Calculations on monoclinic Co₂Ni₅W₅ (C2/m) with PBEsol+DMFT yield an electronic specific-heat coefficient γ of 32.72 mJ/(mol K²).
With PBEsol+DMFT, we obtain for orthorhombic Mo₄Nb₃Ta₃W₄ (Cmmm) an electronic specific-heat coefficient γ of 18.90 mJ/(mol K²).
Calculations on tetragonal Fe₄Sb₂Y (P4₂/mnm) with r²SCAN yield an energy above the convex hull of 214 meV atom⁻¹, a cohesive energy of 4.17 eV per atom, a D(EF) of 0.55 per eV per atom, a bare Sommerfeld coefficient of 9.03 mJ/(mol K²), a mass density of 7.45 g/cm³ and a formation energy with SOC of -0.184 eV per atom.
With PBEsol+DMFT, we obtain for tetragonal GeNb₄S₄Si₃ (I4̄2m) an electronic specific-heat coefficient γ of 13.30 mJ/(mol K²).
With r²SCAN, we obtain for tetragonal InTi₂Zn (P4/mmm) an energy above the convex hull of 0.0 meV atom⁻¹, a cohesive energy of 3.59 eV per atom, a D(EF) of 0.26 per eV per atom, a bare Sommerfeld coefficient of 2.40 mJ/(mol K²) and a mass density of 6.60 g/cm³.
With r²SCAN, we obtain for orthorhombic LiRaS₃Y (Cmcm) a vibrational entropy at 50 K of 22.8 J/(mol K), a vibrational entropy at 100 K of 63.6 J/(mol K), a vibrational entropy at 200 K of 135.0 J/(mol K), a vibrational entropy at 298 K of 186.6 J/(mol K), a vibrational entropy at 600 K of 286.2 J/(mol K) and a vibrational entropy at 1000 K of 361.2 J/(mol K).
With r²SCAN, we obtain for hexagonal FeGa₂Hf₃Ta₃ (P6̄2m) an energy above the convex hull of 55 meV atom⁻¹, a cohesive energy of 6.21 eV per atom, a D(EF) of 0.63 per eV per atom, a bare Sommerfeld coefficient of 13.41 mJ/(mol K²), a mass density of 13.26 g/cm³ and a formation energy with SOC of -0.298 eV per atom.
With PET-MAD, harmonic, at constant volume, on a structure that the potential relaxed and DFT didn't, we obtain for orthorhombic AlHfO₆V (Pna2₁) a constant-volume heat capacity CV at 298 K (MLIP, harmonic approximation) of 157.5 J/(mol K).
With r²SCAN, we obtain for Sr2Ag3In (Cm) an energy above the convex hull of 30 meV atom⁻¹, a cohesive energy of 2.78 eV per atom, a D(EF) of 0.63 per eV per atom, a bare Sommerfeld coefficient of 8.88 mJ/(mol K²) and a mass density of 6.39 g/cm³.
Calculations on trigonal Cu₂O₂PbSe₂Sr (P3m1) with PBEsol+DMFT yield an electronic specific-heat coefficient γ of 12.056 mJ/(mol K²).
With r²SCAN, we obtain for Ag7Zn4Al (C2/m) an energy above the convex hull of 30 meV atom⁻¹, a cohesive energy of 2.49 eV per atom, a D(EF) of 0.24 per eV per atom, a bare Sommerfeld coefficient of 7.0 mJ/(mol K²) and a mass density of 9.06 g/cm³.
With r²SCAN, we obtain for monoclinic Hf₄In₅Mn₂ (P2/m) an energy above the convex hull of 30 meV atom⁻¹, a cohesive energy of 4.20 eV per atom, a D(EF) of 0.48 per eV per atom, a bare Sommerfeld coefficient of 12.3 mJ/(mol K²), a mass density of 10.24 g/cm³ and a formation energy with SOC of -0.211 eV per atom.
With r²SCAN, we obtain for TiTaSi2As2 (P4mm) an energy above the convex hull of 11 meV atom⁻¹, a cohesive energy of 5.24 eV per atom, a D(EF) of 0.29 per eV per atom, a bare Sommerfeld coefficient of 4.08 mJ/(mol K²), a mass density of 7.59 g/cm³ and a formation energy with SOC of -0.614 eV per atom.
With r²SCAN, we obtain for monoclinic BSc₆Te₅ (C2/m) an energy above the convex hull of 0.0 meV atom⁻¹, a cohesive energy of 4.71 eV per atom, a D(EF) of 0.23 per eV per atom, a bare Sommerfeld coefficient of 6.6 mJ/(mol K²), a mass density of 5.27 g/cm³ and a formation energy with SOC of -1.231 eV per atom.
Calculations on tetragonal CaCuO₂ (P4/mmm) with PBEsol+DMFT yield an electronic specific-heat coefficient γ of 3.620 mJ/(mol K²).
With r²SCAN, we obtain for tetragonal GeLaSi (I4̄m2) an energy above the convex hull of 27 meV atom⁻¹, a cohesive energy of 4.87 eV per atom, a D(EF) of 0.51 per eV per atom, a bare Sommerfeld coefficient of 3.60 mJ/(mol K²) and a mass density of 5.77 g/cm³.
Calculations on orthorhombic CoRh (Pnma) with PBEsol+DMFT yield an electronic specific-heat coefficient γ of 18.380 mJ/(mol K²).
With PBEsol+DMFT, we obtain for tetragonal C₂NiSc (P4/nmm) an electronic specific-heat coefficient γ of 4.620 mJ/(mol K²).
Calculations on MgPd2Al (Fm-3m) with LDA yield a softest optical mode frequency at q = 0 (negative if unstable) of 128.7 cm⁻¹, a coefficient of linear expansion at room temperature averaged over the three principal axes of 12.83 ×10⁻⁶ K⁻¹, a mode-averaged Grüneisen parameter at room temperature of 2.145, a Cp (300 K) of 95.04 J/(mol K) and a S_298.15 of 125.84 J/(mol K).
Calculations on Hf(P2S6)2 (I41/a) with r²SCAN yield a vibrational entropy at 50 K of 58 J/(mol K), a vibrational entropy at 100 K of 155 J/(mol K), a vibrational entropy at 200 K of 326 J/(mol K), a vibrational entropy at 298 K of 459 J/(mol K), a vibrational entropy at 600 K of 726 J/(mol K) and a vibrational entropy at 1000 K of 937 J/(mol K).
Calculations on orthorhombic SSb₃Sc₄ (Cmmm) with r²SCAN yield an energy above the convex hull of 57 meV atom⁻¹, a cohesive energy of 4.65 eV per atom, a D(EF) of 0.30 per eV per atom, a bare Sommerfeld coefficient of 5.60 mJ/(mol K²), a mass density of 5.09 g/cm³ and a formation energy with SOC of -1.315 eV per atom.
Calculations on KAsF6 (R-3) with r²SCAN yield a heat capacity at constant volume (50 K) of 48.8 J/(mol K), a heat capacity at constant volume (100 K) of 83.2 J/(mol K), a heat capacity at constant volume (200 K) of 130.4 J/(mol K), a heat capacity at constant volume (298 K) of 157.6 J/(mol K), a heat capacity at constant volume (600 K) of 186.4 J/(mol K) and a heat capacity at constant volume (1000 K) of 194.4 J/(mol K).
With r²SCAN, we obtain for orthorhombic Ag₅AuZn₆ (Cmmm) an energy above the convex hull of 15 meV atom⁻¹, a cohesive energy of 2.29 eV per atom, a D(EF) of 0.23 per eV per atom, a bare Sommerfeld coefficient of 6.6 mJ/(mol K²), a mass density of 10.07 g/cm³ and a formation energy with SOC of -0.076 eV per atom.
With r²SCAN, we obtain for monoclinic Au₃Sn₈Sr₃ (C2/m) an energy above the convex hull of 101 meV atom⁻¹, a cohesive energy of 3.40 eV per atom, a D(EF) of 0.33 per eV per atom, a bare Sommerfeld coefficient of 10.9 mJ/(mol K²), a mass density of 7.98 g/cm³ and a formation energy with SOC of -0.424 eV per atom.